DFT results

Formula; Space group; System; Functional; Remark; Result; experiment
FeYSi3; Cmmm, No. 65; -; r2SCAN; -; max. atomic-sphere spin moment m_s 1.33 μ_B; -
CdZnCu2Pt4Sc8; P2/m, No. 10; -2.4% biaxial strain in the (001) plane, other dimensions held; r2SCAN; doubtful; energy difference ΔE with respect to the unstrained lattice 18.65 meV atom⁻¹; -
Ti3MgLa2Ca2O12; P1, No. 1; -; r2SCAN; -; "bulk modulus divided by modulus of rigidity 1.73; longitudinal elastic wave velocity (v_l) 7.45 km/s; transverse sound velocity 4.26 km/s; Debye-averaged speed of sound 4.73 km/s; characteristic Debye temperature Θ 620 K; κ_L,min 1.7 W/(m K)"; -
Y6SeO12; R-3, No. 148; -; r2SCAN; -; bulk modulus B 156 GPa; -
perovskite GaLuO3; -; -; r2SCAN; -; mean atomic volume 11 Å³ per atom; -
Cu2SnTe3(010)/AgInS2(103) stack, lattice match 3; -; -; r2SCAN+rVV10; this method failed a lab check: work of separation; work of separation per unit area 0.636 J m⁻²; -
chalcopyrite ZnSiP2; I-42d; Ru substituting for Si, 25% Ru; N12; -; "calculated max. energy gap near E_F 0.281 eV; calculated energy gap between occupied and unoccupied states 0.281 eV"; undoped ZnSiP2 (chalcopyrite, I-42d): band gap = 2.05 eV (single crystal, 298 K, approximate value)
AsTaO4; P-4m2, No. 115; -; mBJ; doubtful; hole effective mass (harmonic mean over directions) 1.422 m_e; -
Rh3Te4 (001); C2/m, No. 12; terminated by half a layer of Rh, with Te beneath; r2SCAN; -; work function 4.7 eV; -
Sb2SnSe5; P1, No. 1; -; rVV10; -; "Voigt–Reuss–Hill shear modulus 5.27 GPa; aggregate Young's modulus Y (VRH) 14.07 GPa; ν_VRH 0.334; polycrystalline P-wave velocity 2.117 km/s; S-wave velocity of the polycrystalline material 1.056 km/s"; -
Fe2Te4O11; P21/c; -; r2SCAN+U; -; "T_N 22 K; mean-field ordering temperature 62 K; θ_CW -83 K; width of the magnon spectrum 7.2 meV; spin-wave velocity along the fastest direction 2.1 km/s; slowest spin-wave velocity v_sw 0.76 km/s"; -
Sr2TbAlSe5; Cmc21; Al vacancy, in the growth that favours it most; r2SCAN+rVV10 with HSE06 band edges; further charges may be stable; "formation energy at the VBM for charge state +1 0.74 eV; formation energy at the VBM for charge state 0 2.14 eV; formation energy at the VBM for charge state -1 2.52 eV; formation energy at the VBM for charge state -2 3.73 eV; formation energy at the VBM for charge state -3 5.60 eV"; -
NaFeSe2O8; C2/m, No. 12; -; r2SCAN+U; -; "mean-field ordering temperature 33 K; θ_CW -31 K; width of the magnon spectrum 3.4 meV; spin-wave velocity along the fastest direction 2.8 km/s"; -
Zn2Cs2STe2 (110); C2/m, No. 12; 12.4 Å film; HISS+SOC; -; calculated E_g 3.1 eV; -
AlTi2N; R3m, No. 160; -; r2SCAN; -; ħω_ph at 50% of cumulative ρ(77 K) 29 meV; -
PdCa3As4; Immm, No. 71; on the lattice of Sr3PdAs4; r2SCAN; without LO-TO splitting; highest phonon wavenumber at q = 0 (without LO–TO splitting) 218 cm-1; -
film of Ni(111) on rhombohedral perovskite-type LaAlO3(11−20); -; -; r2SCAN+rVV10 with HSE06 band edges; -; barrier height Φ_Bn 1.60 eV; -
ZnSiAsP; I212121; temperature: 300, mass of: As, mass: 31.0; Boltzmann equation in r2SCAN, with As's mass set to 31; -; "Tr(κ_ph)/3 at T = 300 K from the phonon Boltzmann equation at the r2SCAN level, with one atomic species assigned a different mass 22.75 W/(m K); largest principal value of the r2SCAN BTE lattice thermal conductivity tensor at 300 K with the mass of one element artificially altered 23.81 W/(m K); smallest principal component of the lattice thermal conductivity tensor at 300 K from the Boltzmann transport equation with r²SCAN and a modified mass for one element 22.20 W/(m K); κ_lat anisotropy ratio (max/min) at 300 K from the r2SCAN phonon BTE with mass substitution on a single element 1.07; κ_lat (avg., isotopically pure, 300 K, r2SCAN-BTE, mass of one element modified) 23.45 W/(m K); mean relative phonon linewidth at 300 K (BTE, r2SCAN, one element's mass changed) 0.74 %"; -
NbFeTe5; Cmcm, No. 63; -; r2SCAN+rVV10; -; formation enthalpy -0.3 eV atom⁻¹; -
Ga2Al2AsBi3; P3m1, No. 156; on the lattice of Ga2Al2AsSb3; r2SCAN; without LO-TO splitting; highest phonon wavenumber at q = 0 (without LO–TO splitting) 333 cm-1; -
NiMn4Zr5; P4/mmm, No. 123; -; r2SCAN; -; "450 nm reflectance 52 %; 550 nm reflectance 59 %; 633 nm reflectance 61 %; 650 nm reflectance 61 %"; -
BiZr3 (110); I-4, No. 82; -; r2SCAN; -; work function 3.5 eV; -
SnInZr2; P4/mmm, No. 123; neutral Sn-on-In antisite defect (Sn_In), 32-atom cell; LDA; -; mean density of states in a window of roughly ±0.4 eV centred on E_F 0.580 states/eV per atom; -
Mn7Ti5; P-3m1, No. 164; -; r2SCAN; -; "shear modulus of elasticity 68.8 GPa; Young's modulus E 151 GPa; Poisson's ratio ν 0.10; density 6.02 g cm⁻³; incompressibility K 62.6 GPa; universal anisotropy index (5G_V/G_R + K_V/K_R − 6) 0.33"; -